Hf5C4N (Immm)
functional: GAM
formation energy: -0.52 eV per atom

Mg4Ta6Mo6In2C9 (C2/m)
functional: r²SCAN
formation energy: -0.38 eV per atom

Hf6C3N (C2)
functional: r2SCAN+SOC
remark: doubtful: it includes the strain energy of another functional's geometry
formation energy: -1.09 eV per atom

La3Pd4Zn4 (Immm)
functional: SevenNet-0 (machine-learned potential)
formation energy: -0.71 eV per atom